When orthorhombic PbHf3C in Cmcm, orthorhombic is calculated with hybrid DFT (HSE06), the density of states within about 0.2 eV of the Fermi energy is 0.341 states/eV per atom.
When orthorhombic VRhO4 in Pnc2, orthorhombic is calculated with r2SCAN shifted to the HSE06 gap, the RI (long-wavelength limit) is 3.28, the optical dielectric constant is 10.7, the refractive index n (λ = 589 nm) is 4.04, the birefringence Δn at long wavelengths is 0.480, the birefringence Δn at 589 nm is 1.041 and the direct absorption edge (α = 1 μm⁻¹) is 1.74 eV.
When Ca2InN in R-3m is calculated with DFT (r2SCAN), the computed bandgap is 0.00 eV. When Ca2InN (phase not stated) is measured, the band gap is 0 eV (a metal, no gap).
We ran HSE06, on the structure from r2SCAN, of the electrons alone, at long wavelengths on monoclinic RuMgLaSrO6 in Pc, monoclinic and found that its birefringence δ is 0.023 and its optical refractive index is 2.206.
When La8Co3Ag2 in P2/m is calculated with DFT (r2SCAN), the avg. Bader vol. (La) is 29.0 Å3, the avg. Bader vol. (Co) is 26.7 Å3 and the avg. Bader vol. (Ag) is 38.5 Å3.
When spinel MnFe2O4 in Fd-3m is calculated with r2SCAN+U, the formation enthalpy is -1.83 eV/atom. Measurements on it find a formation enthalpy of -1229 kJ/mol (298 K).
When trigonal CaSrN in P3m1, trigonal is calculated with r2SCAN+rVV10 (remark: metallic, and in good metals electrons carry most of the heat), the Pugh's ratio B/G is 2.70, the longitudinal sound velocity is 4.03 km s⁻¹, the transverse sound velocity is 2.00 km s⁻¹, the Debye velocity is 2.25 km s⁻¹, the Debye characteristic temperature is 225 K and the minimum lattice contribution to the thermal conductivity is 0.50 W/(m K).
When monoclinic RhTaTi in C2/m, monoclinic is calculated with DFT (r2SCAN), the bandgap calculated with spin–orbit coupling (SOC) is 0.00 eV.
We ran r2SCAN+rVV10 on monoclinic C16H14BaO8 in C2/c, monoclinic and found that its ΔE_hull is 186 meV atom⁻¹, its cohesive energy Ec is 5.22 eV/atom and its ρ is 1.92 g/cm³.
We ran r2SCAN+rVV10 on triclinic C18H20CuN2O10S2 in P-1, triclinic and found that its net magnetic moment μ is 0.02 μB/atom.
We ran hybrid DFT (HSE06) on a Te–Si defect pair (Te_P–Si_Ga) in zinc-blende GaP in F-43m, cubic and found that its metastable ε(+/2+) − Ev is 1.61 eV, its metastable Ec − ε(+/2+) is 0.63 eV, its metastable ε(0/+) − Ev is 1.35 eV and its metastable Ec − ε(0/+) is 0.89 eV.
When hexagonal Al3Au2Y in P6/mmm, hexagonal is calculated with DFT (r2SCAN), the perceptual lightness L* is 81, the colour parameter a* is 1, the CIELAB b* is -2 and the CIELAB chroma C* is 3.
When orthorhombic TaNpTlO6 in Imma, orthorhombic is calculated with DFT (r2SCAN), the ΔE_hull is 47 meV atom⁻¹, the cohesive energy Ec is 6.18 eV/atom, the ρ is 7.72 g/cm³ and the formation enthalpy with spin-orbit coupling is -2.694 eV/atom.
When triclinic AlCoCa2O5 in P1, triclinic is calculated with r2SCAN+U, the 45 component of the elastic stiffness tensor in Voigt notation is -0.8 GPa, the 46 component of the elastic stiffness tensor in Voigt notation is 1.9 GPa and the 56 component of the elastic stiffness tensor in Voigt notation is 2.1 GPa.
We ran DFT (r2SCAN) on hexagonal ZnLiSb and found that its vibrational free energy at 50 K is 27 meV atom⁻¹, its vibrational free energy at 100 K is 23 meV atom⁻¹, its vibrational free energy at 200 K is 2 meV atom⁻¹, its vibrational free energy at 298 K is -31 meV atom⁻¹, its vibrational free energy at 600 K is -174 meV atom⁻¹ and its vibrational free energy at 1000 K is -422 meV atom⁻¹.
We ran r2SCAN+D3(BJ)-ATM on MgCdZnS3 in Cm (remark: without LO-TO splitting) and found that its ω_max(Γ) is 359 1/cm.